Simulation summary

We ran r2SCAN+SOC on holes in CdPdF6 (R-3) (remark: The holes are so heavy that they may hop rather than move in bands, which the calculation assumes) and found that its maximum power factor per unit relaxation time (PF/τ) at 300 K is 16 ×10¹⁰ W/(m K² s), its maximum power factor per unit relaxation time (PF/τ) at 600 K is 14 ×10¹⁰ W/(m K² s) and its maximum power factor per unit relaxation time (PF/τ) at 900 K is 13 ×10¹⁰ W/(m K² s). When holes in ZnBeS2 (Pmc21) is calculated with r2SCAN+SOC, the maximum power factor per unit relaxation time (PF/τ) at 300 K is 6.2 ×10¹⁰ W/(m K² s), the maximum power factor per unit relaxation time (PF/τ) at 600 K is 23 ×10¹⁰ W/(m K² s) and the maximum power factor per unit relaxation time (PF/τ) at 900 K is 46 ×10¹⁰ W/(m K² s).